* orthorhombic TlI: r2SCAN+rVV10 density ρ 7.20 g/cc, energy above the lowest-energy combination of other phases -172 meV per atom, cohesive energy per atom 2.63 eV per atom; vs experimental value: density = 7.1 g/cm³ (yellow rhombic), cohesive energy = 2.1 eV per atom
* InSe (P3m1): r2SCAN+rVV10 density ρ 5.26 g/cc, energy above the lowest-energy combination of other phases 142 meV per atom, cohesive energy per atom 3.19 eV per atom; vs experimental value: InSe (phase not stated): density = 5560 kg/m³
* Cs2Hg3I8 (Cm): r2SCAN+rVV10 density ρ 5.43 g/cc, energy above the lowest-energy combination of other phases -1 meV per atom, cohesive energy per atom 1.99 eV per atom; vs experimental value: density = 5.14 g/cm³ (single crystal)
* RbSiF5 (Pna2_1): r²SCAN density ρ 3.46 g/cc, energy above the lowest-energy combination of other phases 8 meV per atom, cohesive energy per atom 4.80 eV per atom
* YP12I3 (P-1): r2SCAN+rVV10 density ρ 3.40 g/cc, energy above the lowest-energy combination of other phases 26 meV per atom, cohesive energy per atom 3.58 eV per atom
* half-Heusler MnAuSn: GGA-PBE density ρ 9.51 g/cc, energy above the lowest-energy combination of other phases 97 meV per atom, cohesive energy per atom 3.40 eV per atom, total DOS at the Fermi energy 0.29 per eV per atom
* CaRh2 (Fd-3m): r²SCAN density ρ 7.74 g/cc, cohesive energy per atom 4.76 eV per atom, total DOS at the Fermi energy 1.13 per eV per atom
* Ba4Cu2Sc2O9 (Fmmm): r²SCAN density ρ 5.56 g/cc, cohesive energy per atom 5.62 eV per atom
* K3HgCl3 (Pm-3m): r2SCAN+rVV10 density ρ 2.85 g/cc, energy above the lowest-energy combination of other phases 459 meV per atom, cohesive energy per atom 2.57 eV per atom
* FrLaS2 (P63/mmc): r2SCAN+rVV10 density ρ 5.32 g/cc
* Nb3F14 (C2/m): r²SCAN density ρ 3.82 g/cc, energy above the lowest-energy combination of other phases 1 meV per atom, cohesive energy per atom 5.17 eV per atom
* Tl2O (R-3m): r²SCAN density ρ 9.83 g/cc, energy above the lowest-energy combination of other phases -92 meV per atom, cohesive energy per atom 3.00 eV per atom; vs experimental value: density = 10.36 g/cm³ (rhombohedral), cohesive energy = 2.69 eV per atom (heats of formation)
* LiBe2B (Fm-3m): GGA-PBE density ρ 2.01 g/cc, energy above the lowest-energy combination of other phases 195 meV per atom, cohesive energy per atom 3.73 eV per atom
* BaZrB2O6 (C2): r²SCAN density ρ 5.19 g/cc, energy above the lowest-energy combination of other phases 81 meV per atom, cohesive energy per atom 6.81 eV per atom
* Tl2ZrF6 (Fm-3m): r2SCAN+rVV10 density ρ 6.37 g/cc, cohesive energy per atom 4.87 eV per atom
* Ta3N2S2 (P63/mmc): r2SCAN+rVV10 density ρ 10.87 g/cc, cohesive energy per atom 7.03 eV per atom, total DOS at the Fermi energy 0.434 per eV per atom